Simulation summary

r²SCAN run on YAgZn (space group C2/m) finished: bulk modulus = 76 GPa
r²SCAN run on ZrCo6Zn5 (space group Cmmm) finished: largest spin magnetic moment in an atom-centered sphere = 1.49 μ_B, stabilization energy of the best altermagnetic state over the best competing magnetic state = -31 meV per magnetic atom
GGA-PBEsol run on FeIr2 (space group P-3m1), (11-20) surface plane, 4.0 Å film finished: magnetic moment = 0.63 μB/atom
HSE run on B1 lead sulfide, +3% shear strain between [110] and [001] finished: calculated band-gap energy = 0.58 eV [measured: unstrained PbS (NaCl type, Fm-3m): band gap 0.42 eV]
PET-OMat-S (machine-learned potential) run on Ba3Ir4In4 (space group I-42m), neutral Ba vacancy, 33-atom cell, from the pure elements finished: ΔEf = 2.08 eV
r²SCAN+rVV10 with HSE06 band edges run on 2H-MoS2 (space group P63/mmc), P on S's site, in the growth that favours it most finished: E_f(q = 0, EF = E_VBM) = 1.30 eV, E_f(q = -1, EF = E_VBM) = 1.39 eV
HSE run on yttrium orthoaluminate (space group Imma) finished: calculated band-gap energy = 6.02 eV
r²SCAN run on alumina with a Tc3Zr metal gate (remark: a learned potential made the glass; this method failed a lab check: effective work function on HfO₂) finished: effective work function of the metal on the dielectric = 4.025 eV
HSE run on chalcopyrite zinc tin arsenide, Sn-site Hf, 1 in 8 (remark: doubtful: it includes the strain energy of another functional's geometry) finished: substitution energy E_sub = -0.48 eV
r²SCAN run on TiMn2GaC2 (space group P63/mmc) finished: DOS at EF = 0.40 per eV per atom
GAM run on magnesium aluminate spinel (space group Fd-3m) finished: ΔEf = -2.41 eV per atom [measured: formation enthalpy -2299.1 kJ/mol (298.15 K, oxide melt solution calorimetry)]
r²SCAN with hybrid band edges run on Ga0.8Ti0.2O1.6/gallium nitride (remark: a learned potential made the glass) finished: valence band offset of GaN with respect to Ga0.8Ti0.2O1.6 = 0.962 eV
GW (G0W0 from r²SCAN) run on ZnGaAlTe4 (space group I-4) finished: calculated band-gap energy = 2.27 eV
r²SCAN run on Cd2(AsO4)F (space group C2/c) finished: band gap pressure coefficient = 38.2 meV/GPa, calculated bandgap volume deformation potential αV = -3.56 eV, calculated volume deformation potential of the minimum direct band gap = -3.34 eV, inverse volume compressibility = 93.1 GPa
r²SCAN run on rocksalt silver chloride, (110) surface plane, AgCl-terminated, with AgCl beneath finished: surface energy = 0.30 J m⁻²
r²SCAN run on ordered Mg0.8Zn0.2Se (space group R3m), (11-23) surface plane finished: surface energy = 0.63 J m⁻²
r²SCAN + spin-orbit coupling run on Zn3Al2Se6 (space group R3), electrons in the conduction band finished: maximum power factor divided by relaxation time at 300 K = 1.7 ×10¹⁰ W/(m K² s), maximum power factor divided by relaxation time at 600 K = 5.7 ×10¹⁰ W/(m K² s), maximum power factor divided by relaxation time at 900 K = 18 ×10¹⁰ W/(m K² s)
r²SCAN run on Fe2Co5Ni (space group I4/mmm) finished: spontaneous magnetization = 2.02 T, spin polarization at EF = -53 %
r²SCAN with HSE06 band edges run on Sr7Hf(BO3)6 (space group R-3), O-site F, site 18f at 0.01 0.74 0.8, in the growth that favours it most (remark: further charges may be stable) finished: E_f(q = +1, EF = E_VBM) = -2.53 eV, E_f(q = 0, EF = E_VBM) = 2.50 eV
r²SCAN + spin-orbit coupling run on K2BaMo2O8 (space group R-3m), electrons in the conduction band finished: S (300 K, doping 1e+18 cm⁻³) = -718 uV/K, S (300 K, doping 1e+19 cm⁻³) = -520 uV/K, S (300 K, doping 1e+20 cm⁻³) = -323 uV/K, S (300 K, doping 1e+21 cm⁻³) = -137 uV/K
r²SCAN+U+rVV10 shifted to the HSE06 gap run on TiI2Cl (space group Amm2) finished: refractive index na at 589 nm = 2.53, nb(589 nm) = 2.26, refractive index n in the crystallographic c direction at λ = 589 nm = 2.38
r²SCAN run on V2MnSi6 (space group C222) finished: elastic constant C44 = 155 GPa, elastic constant C55 = 153 GPa, elastic constant C66 = 173 GPa
r²SCAN+U run on Ag2CuBrCl3 (space group R-3m) finished: ⟨V_Bader⟩(Ag) = 18.2 Å3, ⟨V_Bader⟩(Cu) = 14.7 Å3, ⟨V_Bader⟩(Br) = 30.1 Å3, ⟨V_Bader⟩(Cl) = 26.2 Å3
PBEsol+DMFT run on VCu2 (space group P6/mmm) finished: largest long-lived d-shell local moment in the paramagnetic state = 0.349 μ_B, largest instantaneous d-shell magnetic moment = 1.996 μ_B, ratio of the quasiparticle effective mass to the band mass = 1.384
PET-OMat-S (machine-learned potential) run on CaMg2S3 (space group C2/m) finished: ΔEf = -1.65 eV per atom
r²SCAN run on Y3Rh3Si2 (space group Pnma) finished: ΔEf = -1.07 eV per atom
r²SCAN run on KPtTeO6 (space group P312) finished: DOS at EF = 0.12 per eV per atom
r²SCAN run on Mg4Au (space group I4/m) finished: interband part of Im ε(ω) at a photon energy of 3 eV = 4.1, interband part of Im ε(ω) at a photon energy of 5 eV = 1.1
r²SCAN+rVV10 with HSE06 band edges run on CsLiHgTe2 (space group I-4m2), Hg vacancy, in the growth that favours it most (remark: further charges may be stable) finished: E_f(q = +2, EF = E_VBM) = 0.91 eV, E_f(q = 0, EF = E_VBM) = 1.29 eV, E_f(q = -1, EF = E_VBM) = 1.82 eV, E_f(q = -2, EF = E_VBM) = 2.57 eV
r²SCAN run on Y3Ag5 (space group P-62m) finished: reflectance at 450 nm = 53 %, reflectance at 550 nm = 55 %, reflectance at 633 nm = 53 %, reflectance at 650 nm = 53 %
r²SCAN + spin-orbit coupling run on KMn(SO4)2 (space group C2/m) finished: anisotropy constant K = 0.68 MJ/m³, magnetocrystalline anisotropy (MCA) = 0.72 meV per magnetic atom
r²SCAN+rVV10 run on ZnInAlS4 (space group I-4) finished: bulk modulus = 47 GPa